DFT results

CsSbF₆ (cesium hexafluoroantimonate) (space group R3̄) was studied in r²SCAN, where its root-mean-square displacement of Cs along one axis at 298 K equals 0.176 Å, its root-mean-square displacement of Sb along one axis at 298 K equals 0.158 Å and its root-mean-square displacement of F along one axis at 298 K equals 0.209 Å.
K2Te2 (space group P-62m) was studied in r2SCAN+rVV10, where its root-mean-square displacement of K along one axis at 298 K equals 0.172 Å and its root-mean-square displacement of Te along one axis at 298 K equals 0.171 Å.
Within r2SCAN+rVV10, ordered CdSe₀.₂₅S₀.₇₅ (space group Pmn2₁) is found to have a root-mean-square displacement of Cd along one axis at 298 K of 0.141 Å, a root-mean-square displacement of Se along one axis at 298 K of 0.127 Å and a root-mean-square displacement of S along one axis at 298 K of 0.124 Å.
Within r2SCAN+U, columbite-type nickel metavanadate (space group Pbcn) is found to have a root-mean-square displacement of Ni along one axis at 298 K of 0.068 Å, a root-mean-square displacement of V along one axis at 298 K of 0.062 Å and a root-mean-square displacement of O along one axis at 298 K of 0.074 Å.